compound; space group; functional; result
HgCdSSe; P63mc; BEEF-vdW; "unit cell volume 233.9 Å³; number of formula units Z 2"
AuGaSeTe; P4/mmm; MACE-MPA-0 (machine-learned potential); "unit cell volume 92.93 Å³; number of formula units Z 1"
Cd5 Pb1 S3 Te3; P1; DFT-PBEsol; "unit cell volume 361.8 Å³; number of atoms in the cell 12; volume per atom 30.15 Å³"
CoAu5; P4/mmm; r²SCAN+rVV10; "unit cell volume 98.60 Å³; number of atoms in the cell 6"
B4 Ir4 Sr1; P42/n; DFT-r2SCAN; "unit cell volume (18 atoms) 234.4 Å³; volume per atom 13.02 Å³"
Ca2CdI6; C2/m; SevenNet-l3i5+D3(BJ) (machine-learned potential); unit cell volume (Z = 2) 680.3 Å³
Zn5S4Se; Immm; DFT-PBE; "unit cell volume 344.0 Å³; number of formula units Z 2"
Cd1 Ge1 N2; I-42d; vdW-DF-C09; "unit cell volume 212.3 Å³; number of formula units Z 4"
TaNiB; P-62m; DFT-r2SCAN; "unit cell volume 98.01 Å³; number of atoms in the cell 9"
In1 K1 O2; P63/mmc; N12; unit cell volume (8 atoms) 114.8 Å³
C2 Cl4 N3 P1; Cmcm; r²SCAN+D3(BJ); unit cell volume (40 atoms) 773.5 Å³
GaAl2As3; P3m1; GFN1-xTB (tight binding); unit cell volume (Z = 1) 134.6 Å³
Co1 Fe1 Re1; P3m1; PET-OMat-S (machine-learned potential); "unit cell volume 38.05 Å³; number of formula units Z 1"
Tl2SbBi; F-43m; DFT-r2SCAN; "unit cell volume 2518 Å³; number of atoms in the cell 64"
Ge1 Ir1 Mn2; P4/mmm; DFT-r2SCAN; "unit cell volume (4 atoms) 56.28 Å³; volume per atom 14.07 Å³"
Ag1 Ir1 Ru2; Pmmm; DFT (LDA); unit cell volume (4 atoms) 56.05 Å³